## BIn (P3̄m1)
DFT-r2SCAN results
volume of the unit cell: 1259 Å³
number of atoms in the cell: 72

## MoSnW₆ (Pm3̄)
DFT-PBEsol results
volume of the unit cell (8 atoms): 129.9 Å³

## MnO₆Sr₂Zr (Fm3̄m)
r²SCAN+U results
volume of the conventional unit cell (40 atoms): 496.4 Å³
volume per atom: 12.41 Å³

## GaNaSe₂ (I4̄2d)
r²SCAN-L results
volume of the conventional unit cell (Z = 4): 417.1 Å³
volume per atom: 26.07 Å³

## metatelluric acid (H₂TeO₄) (P2₁/c)
r²SCAN+rVV10 results
unit cell volume (14 atoms): 128.9 Å³
volume per atom: 9.210 Å³

## GaInO₆Sc₂ (R3)
MACE-MPA-0+D3(BJ) (machine-learned potential) results
cell volume V (hexagonal axes): 346.2 Å³
number of atoms in the cell: 30
volume per atom: 11.54 Å³

## La₅RhTe₄ (C2/m)
r²SCAN+rVV10 results
cell volume: 1307 Å³
number of atoms in the cell: 40

## Ni₂YZn₃ (P6/mmm)
DFT-r2SCAN results
volume of the conventional unit cell (Z = 3): 272.5 Å³

## WRuN (R3m)
DFT-r2SCAN results
unit-cell volume (hexagonal axes, 9 atoms): 104.6 Å³
volume per atom: 11.62 Å³

## Cs2AgBiBr6 (P4/mmm)
HSEsol results
cell volume V (Z = 1): 355.3 Å³

## wolframite-type nickel molybdate
DFT-PBEsol results
unit-cell volume (Z = 2): 122.9 Å³

## CsKCu2C4 (P4/mmm)
SevenNet-0 (machine-learned potential) results
volume of the conventional unit cell: 418.4 Å³
number of atoms in the cell: 16

## Li₄MgMnN₄ (I4̄2m)
r²SCANh results
unit cell volume (Z = 2): 191.2 Å³
volume per atom: 9.560 Å³

## AgSn₂Zr (P4/mmm)
r²SCAN+rVV10 results
volume of the conventional unit cell (4 atoms): 84.46 Å³
volume per atom: 21.11 Å³

## Al₂As₃Ga (Imm2)
GFN1-xTB (tight binding) results
cell volume: 269.2 Å³
number of atoms in the cell: 12

## BiKPb (P6₃mc)
DFT-r2SCAN results
volume of the conventional unit cell (6 atoms): 240.7 Å³
volume per atom: 40.12 Å³

## cubic NbO₃Sr
SevenNet-l3i5 (machine-learned potential) results
unit cell volume (5 atoms): 68.45 Å³

## B5Al2Sb7 (I-4m2)
DFT-r2SCAN results
conventional cell volume (Z = 2): 590.6 Å³

## Co3GaN (Pm-3m)
DFT-PBEsol results
cell volume: 50.50 Å³
number of atoms in the cell: 5

## BaCrF₇V (C2)
DFT-r2SCAN results
cell volume V: 528.8 Å³
number of atoms in the cell: 40

## Al₂CaGeO₈Si (P3)
DFT-r2SCAN results
conventional cell volume: 172.1 Å³
number of formula units Z: 1

## AuPb₂Pt (P3̄m1)
DFT-r2SCAN results
volume of the unit cell: 96.20 Å³
number of atoms in the cell: 4

## KCrO2 (Fd-3m)
DFT-r2SCAN results
cell volume: 759.0 Å³
number of formula units Z: 16

## ordered LaTe₀.₇₅S₀.₂₅ (R3̄m)
DFT-r2SCAN results
conventional cell volume (hexagonal axes, 24 atoms): 766.3 Å³